compound & space group & method & remark & result \\
\hline
MnNiP & P4/nmm & r²SCAN & other calculations of this phase find no net moment & magnetic moment 3.80 μB/formula unit \\
NpBr$_{4}$ & I4$_{1}$/amd & GGA-PBEsol & another spin order may be lower & total magnetization 3.0 μB per formula unit \\
Cu2ZnSiSe4 & P-421m & r²SCAN & - & total spin moment 0.00 μB/formula unit \\
Zr$_{2}$CoP & P2$_{1}$/m & r²SCAN & - & net moment per formula unit 0.00 μB \\